Computed values

| formula | space group | system | theory | remark | result |
|---|---|---|---|---|---|
| wurtzite aluminum nitride | No. 186 | B_Al-V_N | r2SCAN meta-GGA | B_Al–v_N can rearrange into a lower defect | (3+/2+) level relative to the valence band maximum 0.70 eV; (2+/+) level relative to the valence band maximum 0.89 eV; (+/0) level relative to the valence band maximum 3.96 eV; (0/−) level relative to the valence band maximum 4.19 eV |
| CrNiSi | No. 62 | silver dissolved at low concentration | r2SCAN meta-GGA | it replaces Cr | ΔH_soln (at solute saturation) 0.89 eV; solute relaxation volume 4.2 Å³ per solute atom |
| Ag4Ca2Ga5 | No. 71 | - | r2SCAN meta-GGA | - | ε1 at 633 nm -10; optical dielectric constant (imaginary part, 633 nm) 19 |
| Ba2RuZnO6 | Fm-3m | +2% uniaxial strain along [111], other dimensions held | HSE06 hybrid DFT | not the ground state | magnetic moment per atom 0.20 Bohr magnetons per atom |